DFT results

## NaAu2Si (Pnma, no. 62), (100) surface
DFT-r2SCAN results
surface energy: 0.57 J/m2

## BaZn2Al2 (I4/mmm)
DFT-r2SCAN results
permittivity at 633 nm (ε1): -1.0
permittivity at 633 nm (ε2): 21

## ScTaNi2Sn2 (Pmn2_1, no. 31)
DFT-HSE06 results
calculated band gap: 0.49 eV

## Sr2La3NpN6 (C2/m, no. 12)
DFT-r2SCAN results
calculated least direct gap: 0.40 eV
calculated band gap with spin-orbit coupling: 0.31 eV

## CdZn5S4Te2 (Cm, no. 8)
Stillinger-Weber (force field) results
lowest optical phonon at the zone centre (negative if imaginary): 74.65 cm⁻¹

## MoNCl3 (molybdenum(VI) nitride trichloride) (P-1, no. 2)
r²SCAN+rVV10 results
elastic constant (C24): -2.6 GPa
elastic constant (C25): -0.7 GPa
elastic constant (C26): -5.9 GPa
elastic constant (C34): -3.1 GPa
elastic constant (C35): -4.4 GPa
elastic constant (C36): 1.5 GPa

## La9MgIn2 (P4/mmm)
DFT-r2SCAN results
plasma frequency: 2.95 eV
rms Fermi velocity: 3.28 ×10⁵ m/s
resistivity times mean free path: 20.3 ×10⁻¹⁶ Ω m²
lowest plasma frequency: 2.75 eV
highest plasma frequency: 3.05 eV
resistivity times mean free path along best axis: 19.0 ×10⁻¹⁶ Ω m²

## ZrSnSe2 (R-3m)
r²SCAN+rVV10 results
plasma frequency: 4.90 eV
rms Fermi velocity: 7.05 ×10⁵ m/s
resistivity times mean free path: 15.2 ×10⁻¹⁶ Ω m²
lowest plasma frequency: 3.80 eV
highest plasma frequency: 5.37 eV
resistivity times mean free path along best axis: 13.0 ×10⁻¹⁶ Ω m²